{"formula": "monoclinic YAl3O6", "sg": "C2/c, #15", "xc": "DFT (r2SCAN)", "stiffness coefficient c46 [GPa]": 17.0}
{"formula": "orthorhombic Y3Sc4Ir4", "sg": "Immm, #71", "xc": "DFT (r2SCAN)", "stiffness coefficient c11 [GPa]": 135, "stiffness coefficient c12 [GPa]": 96.2, "stiffness coefficient c13 [GPa]": 95.5, "stiffness coefficient c22 [GPa]": 143, "stiffness coefficient c23 [GPa]": 78.6, "stiffness coefficient c33 [GPa]": 168}
{"formula": "monoclinic MnV3O8", "sg": "Cm, #8", "xc": "r2SCAN+U", "stiffness coefficient c46 [GPa]": -0.8}
{"formula": "HoRu3B2", "sg": "P6/mmm", "xc": "DFT (r2SCAN)", "stiffness coefficient c11 [GPa]": 379, "stiffness coefficient c12 [GPa]": 194, "stiffness coefficient c13 [GPa]": 148, "stiffness coefficient c33 [GPa]": 423, "stiffness coefficient c44 [GPa]": 123}